scheelite-type potassium pertechnetate, nitrogen incorporated on the oxygen sublattice by r²SCAN with HSE06 band edges => emission bandwidth at 300 K for electron capture by a center of charge 0 0.57 eV
double perovskite Sr2InNbO6 (P2_1/c, monoclinic), nitrogen incorporated on the oxygen sublattice, 4e (0.19, 0.21, 0.46) by r²SCAN with HSE06 band edges (remark: further charges may be stable) => emission bandwidth at 300 K for electron capture by a center of charge 0 0.70 eV
orthorhombic CsAgCl2, vacancy on the cesium sublattice by r²SCAN+rVV10 with HSE06 band edges (remark: further charges may be stable) => emission bandwidth at 300 K for electron capture by a center of charge 0 0.47 eV
laurionite-type barium hydroxide iodide, nitrogen incorporated on the oxygen sublattice by r²SCAN+rVV10 with HSE06 band edges => FWHM at 300 K of the luminescence from hole capture by a centre of charge -1 0.51 eV
Cs2LiScCl6 (R-3m, rhombohedral), oxygen incorporated on the chlorine sublattice, Wyck. 18h, x/a = 0.16, y/b = 0.84, z/c = 0.04 by r²SCAN+rVV10 with HSE06 band edges => emission bandwidth at 300 K for electron capture by a center of charge 0 0.71 eV
clinoenstatite (magnesium metasilicate) (P2_1/c, monoclinic), phosphorus incorporated on the silicon sublattice, 4e (0.05, 0.16, 0.82) by r²SCAN with HSE06 band edges => FWHM at 300 K of the luminescence from hole capture by a centre of charge -1 0.91 eV
β-potassium carbonate, native oxygen interstitial by r²SCAN with HSE06 band edges => FWHM at 300 K of the luminescence from hole capture by a centre of charge -2 0.67 eV
alpha-silicon nitride, native silicon interstitial by HSE => emission bandwidth at 300 K for electron capture by a center of charge +2 0.62 eV
alpha-PbO2-type titanium dioxide, hydrogen in an interstitial position by r²SCAN with HSE06 band edges (remark: further charges may be stable) => FWHM at 300 K of the luminescence from hole capture by a centre of charge 0 0.58 eV
LiBeP (P4/nmm, tetragonal), vanadium incorporated on the lithium sublattice by r²SCAN with HSE06 band edges => FWHM at 300 K of the luminescence from hole capture by a centre of charge 0 0.34 eV
CaZrSi2O7 (C2), P on Si's site by r²SCAN with HSE06 band edges => FWHM at 300 K of the luminescence from hole capture by a centre of charge 0 0.76 eV
alumina (Pna2_1, orthorhombic), nitrogen incorporated on the oxygen sublattice, site at 0.02 0.82 0.13, multiplicity 4, Wyckoff letter a by r²SCAN with HSE06 band edges (remark: further charges may be stable) => emission bandwidth at 300 K for electron capture by a center of charge 0 0.89 eV
CaZr2TeO8 (Cmmm, orthorhombic), nitrogen incorporated on the oxygen sublattice, crystallographic position 4j, x/a = 0, y/b = 0.28, z/c = 0.5 by r²SCAN with HSE06 band edges => FWHM at 300 K of the luminescence from hole capture by a centre of charge -1 0.67 eV
Ba2ZnSi2O7 (C2/c, monoclinic), aluminum incorporated on the silicon sublattice by r²SCAN with HSE06 band edges (remark: further charges may be stable) => emission bandwidth at 300 K for electron capture by a center of charge 0 0.66 eV
InSbS3 (Pnma, orthorhombic), nitrogen incorporated on the sulfur sublattice, Wyckoff position 4c at (0.31, 0.25, 0.21) by r²SCAN+rVV10 with HSE06 band edges => emission bandwidth at 300 K for electron capture by a center of charge 0 0.39 eV
BaIn2Se4 (Fddd), Sn on In's site, site 32h at 0.12 0.26 0.75 by r²SCAN+rVV10 with HSE06 band edges => FWHM at 300 K of the luminescence from hole capture by a centre of charge 0 0.41 eV
2H-tungsten diselenide (P6_3/mmc, hexagonal), vacancy on the selenium sublattice by DD-RSH-CAM => FWHM at 300 K of the luminescence from hole capture by a centre of charge -1 0.19 eV
K3BAs2 (C2/c, monoclinic), iron incorporated on the potassium sublattice, 8f lattice site located at 0.2, 0.45, 0.98 by r²SCAN+rVV10 with HSE06 band edges => emission bandwidth at 300 K for electron capture by a center of charge +1 0.48 eV
As2Se3 (P-1), interstitial As by r²SCAN+rVV10 with HSE06 band edges => FWHM at 300 K of the luminescence from hole capture by a centre of charge -1 0.23 eV
wolframite-type indium vanadate, vacancy on the oxygen sublattice, Wyckoff position 4g (0.29, 0.4, 0.04) by r²SCAN with HSE06 band edges (remark: further charges may be stable) => FWHM at 300 K of the luminescence from hole capture by a centre of charge +1 0.57 eV
Sr4SeS3 (C2/m, monoclinic), vacancy on the sulfur sublattice, Wyckoff 2d, x = 0, y = 0.5, z = 0.5 by r²SCAN+rVV10 with HSE06 band edges (remark: further charges may be stable) => emission bandwidth at 300 K for electron capture by a center of charge +2 0.44 eV
SnTe3O8 (Ia-3, cubic), tellurium-on-tin antisite defect by r²SCAN with HSE06 band edges (remark: further charges may be stable) => emission bandwidth at 300 K for electron capture by a center of charge +1 0.68 eV
zinc silicate (I-42d, tetragonal), nitrogen incorporated on the oxygen sublattice by r²SCAN with HSE06 band edges => FWHM at 300 K of the luminescence from hole capture by a centre of charge -1 0.68 eV
Sr2Bi2O5 (P2_1/m, monoclinic), nitrogen incorporated on the oxygen sublattice, 2e (0.52, 0.25, 0.75) by r²SCAN with HSE06 band edges => emission bandwidth at 300 K for electron capture by a center of charge 0 0.47 eV